Compound	Symmetry	Functional	Remark	Result
MgAg3Sn	Cmcm	r2SCAN	-	cell volume V 378.2 Å³; number of atoms in the cell 20
ordered Mg0.25Zn0.75Te	P-4m2	r2SCAN	-	conventional cell volume (8 atoms) 238.6 Å³
Al4 Rh5 Zr1	P4/mmm	r2SCAN	-	unit cell volume (Z = 1) 140.5 Å³; volume per atom 14.05 Å³
NiIrB	Fdd2	r2SCAN	-	unit cell volume (48 atoms) 534.2 Å³
Ru3Ge	Pm-3m	MS-B86bl	doubtful	unit cell volume (4 atoms) 55.35 Å³
Al6 Co1 Ir2 Ti3	Cmmm	SevenNet-l3i5 (machine-learned potential)	doubtful: it relaxed to a cell whose proportions differ from the given one's by over 8%	cell volume V (24 atoms) 351.6 Å³
Ni6 Pd1	R-3m	MACE-MPA-0 (machine-learned potential)	-	volume of the unit cell (hexagonal axes) 245.6 Å³; number of atoms in the cell 21
Ge1 Lu1 Te3 Tl1	P21/m	r²SCAN+rVV10	-	unit cell volume 394.9 Å³; number of formula units Z 2
Fe3 P1 Pd1	Pm-3m	SCAN	-	unit cell volume (5 atoms) 73.00 Å³; volume per atom 14.60 Å³
Hf1 Ir1 K2 O6	Fmmm	r2SCAN	-	conventional cell volume 551.6 Å³; number of atoms in the cell 40; volume per atom 13.79 Å³
Al6 Tb1 Th2	P6/mmm	r2SCAN	-	unit-cell volume 206.4 Å³; number of formula units Z 1; volume per atom 22.93 Å³
Ag2 O11 Ta4	R-3c	HSE06	-	cell volume V (hexagonal axes) 1235 Å³; number of atoms in the cell 102
SrSnF6	R-3m	r2SCAN	-	unit cell volume (hexagonal axes, 24 atoms) 329.7 Å³
Ag3 In2 Ni1	P-3m1	PBEsol	-	unit cell volume 101.7 Å³; number of formula units Z 1
H5 In2 O10 Tl3	Pm	r²SCAN+rVV10	-	volume of the unit cell 426.0 Å³; number of atoms in the cell 40; volume per atom 10.65 Å³
Pd3Al	Cmcm	PBEsol	-	unit-cell volume (Z = 4) 235.8 Å³
Cs2 Mg1 Pb1 Te4	I-42m	TPSS	-	cell volume V (16 atoms) 656.1 Å³; volume per atom 41.01 Å³
perovskite cesium calcium hydride	Pm-3m	r²SCAN+rVV10	-	unit-cell volume (Z = 1) 95.75 Å³
Ga1 In1 P1 Sb1	R3m	PBE	-	cell volume V (hexagonal axes) 342.2 Å³; number of formula units Z 3
Ge1 S4 Zn2	I-42m	LDA	-	conventional cell volume (14 atoms) 277.0 Å³
chalcopyrite silver aluminum telluride	-	r²SCAN+D4	-	unit cell volume (16 atoms) 485.3 Å³
Zn2C	P42/mnm	PBEsol	-	volume of the unit cell 73.01 Å³; number of formula units Z 2
ScGaN2	P3m1	SevenNet-0 (machine-learned potential)	-	conventional cell volume 53.04 Å³; number of formula units Z 1
Hf2MoPt	Fm-3m	SCAN	-	unit cell volume (Z = 4) 278.5 Å³; volume per atom 17.40 Å³
Pd5 Pt1 Si3	Amm2	PBEsol	-	unit cell volume (Z = 2) 251.7 Å³
F6 Li1 V2	P312	r²SCAN+U	-	volume of the unit cell 97.65 Å³; number of formula units Z 1
Au1 C2 Ge1 Hf4	Amm2	r²SCAN+D3(BJ)-ATM	-	cell volume V (Z = 2) 255.8 Å³
Co (cobalt)	Pm-3n	r2SCAN	-	unit cell volume (8 atoms) 87.46 Å³
wurtzite-derived Mg2PN3	-	r²SCAN+rVV10	-	unit cell volume 257.5 Å³; number of atoms in the cell 24
Lu3 Pd4	R-3	r²SCAN+rVV10	-	conventional cell volume (hexagonal axes) 798.0 Å³; number of formula units Z 6
Al1 Bi2 Ga1	R3m	PBE+rVV10L	-	cell volume (hexagonal axes) 393.7 Å³; number of formula units Z 3; volume per atom 32.81 Å³
KHf5Ta2N8	P-6m2	r2SCAN	-	cell volume V (Z = 1) 192.6 Å³